Simulation summary

| Formula | Method | Fermi level at 300 K [eV] | Supersaturation [eV] |
|---|---|---|---|
| SnO2:N (15% GeO2, [N] = 10^15.4 cm⁻³, growth temperature 600 °C, anion share 1) | r²SCAN | 1.44 | 3.05 |